formula  symmetry  method  result
Ti4MoIr3  I4/mmm  r2SCAN meta-GGA  unit cell volume 238.8 Å³; number of formula units Z 2
KScZr₂O₆  P4/mmm  DFT (PBEsol)  unit cell volume (10 atoms) 133.6 Å³